DFT results

Compound  Space group  Functional  Phonon-limited resistivity at 300 K along the most conductive direction (r2SCAN) [μΩ cm]  Ratio of the largest to the smallest principal resistivity calculated with r2SCAN  Ziman resistivity ρe-ph at T = 77 K (r²SCAN) [μΩ cm]  Phonon-limited (1/ρ)(dρ/dT) at T = 300 K from r2SCAN [% per K]  Drude momentum relaxation time at T = 300 K calculated with r²SCAN [fs]  Drude plasma frequency calculated with r2SCAN [eV]
Ta4CoSi  Cmmm  r²SCAN  115.79  1.96  23.87  0.359  7.9  2.11